NiSiGe [Pmn2$_{1}$, #31], in the unit cell of PtSiGe by PBEsol+DMFT => electronic specific heat coefficient 3.450 mJ/(mol K²)